At the r2SCAN+rVV10 level, Mg3(PO4)2·8H2O [C2/m] shows a gap slope with pressure of 125 meV/GPa, a calculated gap slope with log volume of -5.92 eV, a calculated least direct gap slope with log volume of -5.92 eV and a hydrostatic bulk modulus of 47.3 GPa.
At the DFT (r2SCAN) level, La3Pt4Zn4 [Immm] shows a rms displacement at 298 K (Zn, a) of 0.112 Å, a rms displacement at 298 K (Zn, b) of 0.110 Å and a rms displacement at 298 K (Zn, c) of 0.111 Å.
At the r2SCAN + SOC level, n-type conduction in beta-NaFeO2-type LiGaS2 shows a Seebeck coefficient at 300 K (doping 1e+18 per cm³) of -389 μV/K, a Seebeck coefficient at 300 K (doping 1e+19 per cm³) of -205 μV/K, a Seebeck coefficient at 300 K (doping 1e+20 per cm³) of -126 μV/K and a Seebeck coefficient at 300 K (doping 1e+21 per cm³) of -81 μV/K.
According to DFT (r2SCAN), YPdIn5 [P4/mmm] has a reflectance (450 nm) of 60 %, a reflectance (550 nm) of 67 %, a reflectance (633 nm) of 66 % and a reflectance (650 nm) of 65 %.
According to DFT (PBEsol), Pd2AgSb [Fm-3m] has a calculated band gap of 0.00 eV.
According to DFT (r2SCAN), Pd2Cu3Ag [P4/mmm] has a bulk modulus of 155 GPa.
According to hybrid DFT (HSE06), Ba2Bi2O5 [P21/c] has a calculated band gap of 2.93 eV.
At the r2SCAN+DMFT at 600 K with a fixed double counting level, double hexagonal close-packed FeH (double counting: fixed, bands: r2scan, kelvin: 600) shows a magnetic ions' share of the states at the poorer edge of the gap by DMFT, taken as 0 if there is no gap or a wide band sets it of 0.00 % and a mean lasting moment of the Fe atoms by DMFT of 1.23 μB.